DFT results

formula, symmetry, experimental value, functional, ΔEf [eV/atom]
rock-salt rubidium iodide, -, "formation enthalpy = -334 kJ/mol (cubic, 298 K)", vdW-DF3-opt2, -1.53
PtZr2Sb4, Pbam, -, r2SCAN+rVV10, -0.45